DFT results

| crystal | space group | system | functional | remark | result |
|---|---|---|---|---|---|
| rhombohedral MnB₂GeO₆ | #148 | - | GW (G₀W₀@r2SCAN) | - | computed maximum bandgap in the neighbourhood of the Fermi energy 5.599 eV; computed gap between the highest occupied and lowest unoccupied levels 5.599 eV |
| YZrAl4 | F-43m | - | AM05+U | - | electronic density of states near the Fermi level (within about 0.2 eV) 0.367 states/eV per atom |
| C19H17Cl2PPd | P-1 | - | r2SCAN+rVV10 shifted to the HSE06 gap | - | refractive index at 589 nm nearly parallel to a* 1.80; refractive index n for 589 nm light polarised at 9° to the c axis 1.93; n (λ = 589 nm, E at 10° to b) 1.96 |
| tetragonal BiAgSr₂ | #123 | - | r2SCAN+rVV10 | - | electric field gradient (EFG) Vzz at strontium nuclei 2.78 ×10²¹ V/m²; asymmetry parameter of the electric field gradient at Sr 0.60; magnitude of the Sr quadrupole coupling constant 20.5 MHz; highest Sr NQR frequency 3.32 MHz; electric field gradient (EFG) Vzz at silver nuclei -3.72 ×10²¹ V/m²; asymmetry parameter of the electric field gradient at Ag 0.00 |
| orthorhombic TaZn₂N₃ | #36 | - | r²SCAN | - | largest principal value of the r2SCAN BTE lattice thermal conductivity tensor at 300 K 25.10 W/m-K |
| monoclinic Sn₄Rh₅CoZr₄ | #6 | - | r²SCAN | - | spin polarisation of the electronic states near the Fermi level 30.65 %; highest spin magnetic moment among all atomic sites 1.177 μB |
| tetragonal Ni₄SrSi₆ | #121 | - | r²SCAN | - | reflectance dip wavelength 690 nm; reflectivity at the dip 42 % |
| orthorhombic Al₂NiMg | #63 | - | r2SCAN, at 300 K with vibrations | - | mean atomic volume at T = 300 K (r²SCAN, lattice vibrations included) 15.78 Å^3/atom |
| monoclinic MgBaRb₂F₆ | #14 | - | r²SCAN | - | cell volume per atom 18 Å^3/atom |
| rhombohedral TaHPo₂ | #160 | - | r2SCAN+rVV10 shifted to the HSE06 gap | - | computed absorption edge offset above Eg 0.51 eV; lowest photon energy with direct absorption coefficient α_dir ≥ 10 μm⁻¹ 2.14 eV; direct contribution to the absorption coefficient at 589 nm 9.1 per μm; maximum theoretical PV efficiency for a 0.5-micrometer-thick absorber (direct absorption only) 16.8 % |
| rhombohedral Zr₂Pt₂GePb | #160 | - | GGA-PBEsol | doubtful | mean high-frequency relative permittivity 18.78; zero-frequency electronic refractive index (directional average) 4.334 |
| rhombohedral MgSe (magnesium selenide) | #160 | (11-20) surface plane, top layer MgSe, then MgSe, from the bulk band edges | HSE06 | - | surface ionization potential (IP) 6.9 eV |
| LiCa2Al | Fm-3m | - | r²SCAN | - | ρ(300 K) 56 μΩ·cm |
| monoclinic C₇H₁₉Cl₂IrOP₂ | #7 | - | r2SCAN+rVV10 | - | number of 3p electrons per phosphorus atom in filled states 2.4; barycentre of the filled part of the P 3p band referenced to the valence band edge Ev -3.47 eV; number of 2p electrons per oxygen atom in filled states 4.4; barycentre of the filled part of the O 2p band referenced to the valence band edge Ev -5.73 eV; number of 3p electrons per chlorine atom in filled states 5.6; barycentre of the filled part of the Cl 3p band referenced to the valence band edge Ev -1.25 eV |
| InMo3Te3 | P63/m | - | r2SCAN+rVV10 | - | DOS at EF with SOC 0.06 per eV per atom |
| Y₀.₉Hf₀.₁O₁.₅₅/GaN | - | - | r2SCAN with hybrid band edges | a learned potential made the glass | valence band lineup (GaN measured from Y₀.₉Hf₀.₁O₁.₅₅) 1.183 eV |